Simulation summary

Formula & Symmetry & Case & Functional & Remark & Result \\
\hline
Ag₃OsF₈ & P2 & - & r²SCAN+rVV10 & - & net magnetic moment 0.00 μB/atom \\
BaNiP & P2₁/c & - & r2SCAN & - & interband ε2 (3 eV) 8.4; interband ε2 (5 eV) 6.3 \\
BeCrN₂ & R3m & - & PBEsol & - & density 4.93 g/cm³; energy above competing phases 13 meV/atom \\
Na2Tl2P2S6 & C2/m & - & r²SCAN+rVV10 & - & elastic constant (C11) 37.8 GPa; elastic constant (C12) 15.9 GPa; elastic constant (C13) 13.9 GPa; elastic constant (C22) 46.3 GPa; elastic constant (C23) 24.2 GPa; elastic constant (C33) 53.5 GPa \\
cubic ScPd₃ (110)/cubic InSb (110) interface & - & - & r²SCAN+rVV10 & - & shortest distance across 2.63 Å \\
WO₃ & P6cc & temperature: 300 & Boltzmann equation in the hybrid HSE06 & - & mean lattice thermal conductivity at 300 K by the Boltzmann equation in HSE06 6.16 W/(m K); lattice thermal conductivity in its worst direction at 300 K by the Boltzmann equation in HSE06 3.42 W/(m K); ratio of the best direction's lattice thermal conductivity to the worst's at 300 K by the Boltzmann equation in HSE06 3.41; mean width of the phonons, as a share of their frequency, at 300 K by the Boltzmann equation in HSE06 1.79 %; share of the lattice thermal conductivity that is tunnelling between modes at 300 K by the Boltzmann equation in HSE06 11.19 % \\
SrS2O6 & R3 & - & r²SCAN+rVV10 & - & layer thickness between outermost nuclei 2.87 Å; layer strain when freed 0.9 %; layer spacing in the crystal 5.49 Å; shortest contact between layers 3.18 Å \\
ordered MgSe₀.₇₅S₀.₂₅ & Pm-3m & - & G₀W₀@r²SCAN (with r²SCAN's spin-orbit coupling added) & - & computed least direct gap by G0W0 with spin-orbit coupling 3.64 eV; computed excess of the least direct gap over the band gap by G0W0 with spin-orbit coupling 0.00 eV \\
TiPt₃ & Pmmn & - & r2SCAN & doubtful: two programs disagree under PBEsol & refractive index at 589 nm 4.921; refractive index at 193 nm 1.151 \\
InGaAl8As4P6 & Pm & +1.5% biaxial strain in the (001) plane & r2SCAN & - & computed band gap 1.78 eV \\
ScAu₆Zn₈ & R-3 & - & r2SCAN & - & electrons per atom (filled shells, Sc 3d) 2.0; band centre from the Fermi level (filled shells, Sc 3d) -2.88 eV; electrons per atom (filled shells, Au 5d) 9.7; band centre from the Fermi level (filled shells, Au 5d) -5.24 eV; electrons per atom (filled shells, Zn 3d) 10; band centre from the Fermi level (filled shells, Zn 3d) -7.50 eV \\
Ni2VGa & I4/mmm & - & r2SCAN & With all its spins parallel, the crystal lies 2.7 meV per spin above this order in r2SCAN, which is far less than in the model. So its spins don't follow the model, and none of these values can be relied on & Neel temperature 251 K; mean field temperature 326 K; magnon bandwidth 170 meV; fastest magnon speed 42 km/s \\
Sr4SnO6 & R-3c & - & HSE06 & - & computed widest gap near the Fermi level 4.725 eV; computed gap between filled and empty levels 4.725 eV \\
BaCaPd2 & Amm2 & - & r2SCAN & - & unscreened plasma energy of free electrons 1.72 eV; least unscreened plasma energy over polarisations 1.26 eV; lowest plasmon 6.31 eV; plasmonic quality −ε1/ε2 at 633 nm 0.04; sunlight absorbed by an opaque piece 50 %; daylight through a 10 nm film 38 % \\
Sc₄ZrIr₅ & P4/mmm & - & r2SCAN & - & shear modulus 76.1 GPa; Young's modulus 200 GPa; Poisson ratio 0.31; density 12.1 g/cm³; hydrostatic bulk modulus 179 GPa; universal anisotropy index 0.14 \\
Rb₂CdF₄ & I4/mmm & +1.6% biaxial strain in the (001) plane, other dimensions held & r2SCAN & - & lowest optical phonon at the zone centre (negative if imaginary) 49.60 cm⁻¹; mean electronic relative permittivity 2.131; long-wavelength refractive index (mean over directions) 1.460; birefringence (extraordinary less ordinary index) -0.003 \\